Computed values

Crystal & Space group & Method & Result \\
\hline
Li$_{2}$AgIn & F$\bar{4}$3m & PET-OMAD-S (machine-learned potential) & unit cell volume 272.8 Å³; number of formula units Z 4 \\
Zr$_{4}$VCrN$_{6}$ & C2/m & MACE-MPA-0 (machine-learned potential) & unit cell volume 271.2 Å³; number of atoms in the cell 24 \\
Sc$_{2}$InGa$_{3}$N$_{6}$ & Pm & PET-OMat-S (machine-learned potential) & unit cell volume 131.3 Å³; number of atoms in the cell 12 \\
BaAg$_{2}$MgV$_{2}$O$_{8}$ & P$\bar{3}$ & r²SCAN & unit cell volume (Z = 1) 189.6 Å³ \\
LiAg & R$\bar{3}$m & LDA & unit-cell volume (hexagonal axes) 85.21 Å³; number of formula units Z 3 \\
AgCu2Ni & F-43m & SevenNet-0 (machine-learned potential) & unit cell volume (16 atoms) 209.9 Å³; volume per atom 13.12 Å³ \\
Na$_{2}$Zn$_{3}$ & R$\bar{3}$m & r²SCAN & volume of the unit cell (hexagonal axes, 45 atoms) 936.9 Å³; volume per atom 20.82 Å³ \\
CuIn4AlSe8 & P-42m & r²SCAN & volume of the conventional unit cell 385.2 Å³; number of formula units Z 1 \\